DFT results

DFT-r2SCAN predicts that Ba3Ag2In3 (space group Cmcm, #63) has a states at the Fermi level per eV per atom of its element (Ba 5d) of 0.73, a states at the Fermi level per eV per atom of its element (Ag 4d) of 0.067, a states at the Fermi level per eV per atom of its element (In 5s) of 0.049 and a states at the Fermi level per eV per atom of its element (In 5p) of 1.20.
DFT-r2SCAN gives Ge_Al in IrCoPtAl (space group P4mm, #99) (Ge doping level: 25%) a lattice constant a of 2.810 Å, a lattice constant c of 6.924 Å, a mean distance from the doped site to its 12 nearest neighbours of 2.675 Å and a change in volume per atom of 0.895 %.
DFT-r2SCAN gives GeV4Te4S4 (space group F-43m, #216) a rms displacement along one axis at 298 K (Ge) of 0.087 Å, a rms displacement along one axis at 298 K (V) of 0.094 Å, a rms displacement along one axis at 298 K (Te) of 0.092 Å and a rms displacement along one axis at 298 K (S) of 0.100 Å.
r2SCAN+rVV10 shifted to the HSE06 gap gives Ba2SeS6 (space group P-1, #2) a refractive index at 589 nm (at 35° from a) of 2.44, a refractive index at 589 nm (at 47° from b) of 2.66 and a refractive index at 589 nm (at 43° from b) of 3.04.